Computed values

We ran r2SCAN+rVV10 on Cu3Au(111)/Pb-terminated PbTiO3(100) (tetragonal perovskite type) (remark: this method failed a lab check: a work of adhesion's change between two substrates) and found that its work of separation is 0.82 J/m², its work of adhesion (at most twice the metal's surface energy) is 0.82 J/m² and its contact angle is 120 degrees.